Simulation summary

OsCl4 [Cmmm]
functional: r²SCAN+rVV10
distance to the next valence band of its spin: 0.05 eV

Mn3Sr4O10 [Cmce, no. 64]
functional: r²SCAN+U
distance to the next valence band of its spin: 0.00 eV

CaZn2O10P2 [Pbcn, no. 60]
functional: r2SCAN meta-GGA
distance to the next valence band of its spin: 0.00 eV

MnCs3Cl5 [I4/mcm, no. 140]
functional: r²SCAN+U+rVV10
distance to the next valence band of its spin: 0.00 eV

HfMnBa2O6 [Fm-3m, no. 225]
functional: r²SCAN+U
distance to the next valence band of its spin: 0.00 eV

RbCu2(SO4)2(OH)·H2O [Cm]
functional: r2SCAN meta-GGA
distance to the next valence band of its spin: 0.30 eV

Fe2GdBaO5 [Pmma, no. 51]
functional: r²SCAN+U
distance to the next valence band of its spin: 0.00 eV

PuYLi2O6 [R-3, no. 148]
functional: r2SCAN meta-GGA
distance to the next valence band of its spin: 0.01 eV

BaLaCuCmO5 [Cmmm, no. 65]
functional: r2SCAN meta-GGA
distance to the next valence band of its spin: 0.21 eV

SnNiCu2O4 [P2/m, no. 10]
functional: r²SCAN+U
distance to the next valence band of its spin: 0.06 eV

PuSm2N4 [Pbam, no. 55]
functional: r2SCAN meta-GGA
distance to the next valence band of its spin: 0.00 eV

CuTeF6 [C2/c]
functional: r2SCAN meta-GGA
distance to the next valence band of its spin: 0.40 eV

TiCoLa2O6 [P2_1/c, no. 14]
functional: r²SCAN+U
distance to the next valence band of its spin: 0.00 eV

MnSb2H4F16 [P-1, no. 2]
functional: r²SCAN+U+rVV10
distance to the next valence band of its spin: 0.14 eV
distance to the valence top of the other spin: 2.35 eV

Ca2MnAs2 [Cmc21]
functional: r2SCAN meta-GGA
distance to the next valence band of its spin: 0.01 eV

Co4DyBaO7 [Cmc2_1, no. 36]
functional: r²SCAN+U
distance to the next valence band of its spin: 0.00 eV

TiGd2O5 [P2_1/c, no. 14]
functional: r2SCAN meta-GGA
distance to the next valence band of its spin: 0.00 eV

CoMg5O6 [C2/m, no. 12]
functional: r²SCAN+U
distance to the next valence band of its spin: 0.02 eV

Co2TlRbBr8 [P-1, no. 2]
functional: r²SCAN+U+rVV10
distance to the next valence band of its spin: 0.00 eV

CmPoCl [Pnma]
functional: r²SCAN+rVV10
distance to the next valence band of its spin: 0.11 eV

Mn2SiO5 [Pnnm]
functional: r²SCAN+U
distance to the next valence band of its spin: 0.06 eV

TaCe2NaO6 [P2_1/c, no. 14]
functional: r²SCAN+U
distance to the next valence band of its spin: 0.00 eV
distance to the valence top of the other spin: 2.70 eV

Co2Ca5N6 [C2/c, no. 15]
functional: r2SCAN meta-GGA
distance to the next valence band of its spin: 0.00 eV

Rb2Cu3F8 [C2/m]
functional: r2SCAN meta-GGA
distance to the next valence band of its spin: 0.00 eV